Computed values

Formula; Space group; Case; Functional; Result
Mg₁.₈₅₇Mn₀.₁₄₃Si; Fm3̄m; randomly mixed alloy; DFT-r2SCAN; "mixing enthalpy 13.1 meV per atom; ΔH_mix/[x(1 − x)] 0.295 eV per shared site; D_calc 2.14 g cm⁻³; V/V_Vegard − 1 0.4 %"
Mg0.938Ag0.062Te; P63mc; random alloy; r²SCAN+rVV10; "mixing enthalpy 18.4 meV per atom; ΔH_mix/[x(1 − x)] 0.629 eV per shared site; D_calc 3.92 g cm⁻³; V/V_Vegard − 1 0.3 %"
Zr₀.₉₃₈Nb₀.₀₆₂O₂; P2₁/c; randomly mixed alloy; DFT-r2SCAN; "mixing enthalpy 5.5 meV per atom; ΔH_mix/[x(1 − x)] 0.282 eV per shared site; net spin magnetic moment per atom 0.02 Bohr magnetons per atom; D_calc 5.80 g cm⁻³; V/V_Vegard − 1 0.2 %"
Cr₀.₅Mn₀.₅Au₄; I4/m; randomly mixed alloy; DFT-r2SCAN; "mixing enthalpy 7.5 meV per atom; ΔH_mix/[x(1 − x)] 0.150 eV per shared site; net spin magnetic moment per atom 0.84 Bohr magnetons per atom; D_calc 16.37 g cm⁻³; V/V_Vegard − 1 0.1 %"
Ge0.25Sn0.75Se; Pnma; random alloy; r²SCAN+rVV10; "mixing enthalpy 4.6 meV per atom; ΔH_mix/[x(1 − x)] 0.049 eV per shared site; D_calc 5.86 g cm⁻³; V/V_Vegard − 1 0.3 %"
Ba₂V₀.₅Fe₀.₅O₄; P2₁/c; randomly mixed alloy; r²SCAN+U; "mixing enthalpy -131.2 meV per atom; ΔH_mix/[x(1 − x)] -3.673 eV per shared site; net spin magnetic moment per atom 0.00 Bohr magnetons per atom; D_calc 5.33 g cm⁻³; V/V_Vegard − 1 1.6 %"
Pb₀.₉₃₃Cr₀.₀₆₇Te; Fm3̄m; randomly mixed alloy; r²SCAN+rVV10; "mixing enthalpy 23.0 meV per atom; ΔH_mix/[x(1 − x)] 0.740 eV per shared site; net spin magnetic moment per atom 0.13 Bohr magnetons per atom; D_calc 8.05 g cm⁻³; V/V_Vegard − 1 0.3 %"
HgSe0.381Te0.619; P3221; random alloy; r²SCAN+rVV10; "mixing enthalpy 9.9 meV per atom; ΔH_mix/[x(1 − x)] 0.084 eV per shared site; D_calc 8.81 g cm⁻³; V/V_Vegard − 1 0.7 %"
Bi₂Fe₃AlO₉; Pbam; randomly mixed alloy; r²SCAN+U; "mixing enthalpy 8.6 meV per atom; ΔH_mix/[x(1 − x)] 0.173 eV per shared site; net spin magnetic moment per atom 0.00 Bohr magnetons per atom; D_calc 6.33 g cm⁻³; V/V_Vegard − 1 0.0 %"